Calculated properties

r²SCAN+rVV10 predicts that monoclinic rubidium barium uranium sulfide Rb3Ba2US6 (C2/m) has an absolute local spin moment on U including SOC of 1.10 μB and a total spin mag. moment incl. SO coupling of 0.93 μB per formula unit.
DFT-r2SCAN predicts that Ru2NbAl (Fm-3m) has a shortest Ru–Al distance of 2.66 Å and a shortest Ru–Nb distance of 2.66 Å.
DFT-r2SCAN predicts that monoclinic intermetallic Sr4Cu2Au5 (P2/m) has a PDOS(E_F) of strontium 4d orbitals per eV per atom of Sr of 0.35, a PDOS(E_F) of copper 3d orbitals per eV per atom of Cu of 0.058 and a PDOS(E_F) of gold 5d orbitals per eV per atom of Au of 0.037.
r²SCAN+rVV10 predicts that Ba2GdInSe5 (Cmc21) has a zz component of the Gd electric-field-gradient tensor in its principal axis system of 3.42 ×10²¹ V/m², a quadrupole asymmetry parameter for gadolinium of 0.76, a magnitude of e²qQ/h at the Gd site of 105 MHz, a highest Gd NQR frequency of 57.4 MHz, a zz component of the In electric-field-gradient tensor in its principal axis system of 9.84 ×10²¹ V/m² and a quadrupole asymmetry parameter for indium of 0.86.
DFT-r2SCAN predicts that rhombohedral gadolinium platinum aluminum silicide Gd2PtAl6Si4 (R-3m) has a shortest Al–Si distance of 2.49 Å, a shortest Pt–Al distance of 2.52 Å and a shortest Gd–Si distance of 2.95 Å.
DFT-r2SCAN gives tetragonal intermetallic TiVIr2 (P4/mmm) a PDOS(E_F) of titanium 3d orbitals per eV per atom of Ti of 0.63, a PDOS(E_F) of vanadium 3d orbitals per eV per atom of V of 1.12 and a PDOS(E_F) of iridium 5d orbitals per eV per atom of Ir of 0.33.
DFT-r2SCAN predicts that monoclinic Ag1 B4 F1 O6 (C2) has a m_e* of 0.70 m0.
r²SCAN+rVV10 predicts that tetragonal Cu1 F1 P1 Sr1 (P4/nmm) has an average volume per atom of 16.5 Å^3/atom.
DFT-PBEsol predicts that orthorhombic intermetallic La2Ru3Pd4 (Fmmm) has an average volume per atom of 17.8 Å^3/atom.
HISS gives LiVTiSe4 (Cm) a net magnetization of 0.29 μ_B/atom.
r²SCAN+U gives gillespite-type SrCrSi4O10 a magnitude of e²qQ/h at the Cr site of 24.0 MHz, a highest Cr NQR frequency of 12.0 MHz, a zz component of the Si electric-field-gradient tensor in its principal axis system of -3.07 ×10²¹ V/m² and a quadrupole asymmetry parameter for silicon of 0.28.
rVV10 predicts that tetragonal intermetallic Hf5Ta3V4 (I4mm) has a density of electronic states g(E) within roughly 0.4 eV on either side of the Fermi level of 1.331 states/eV per atom.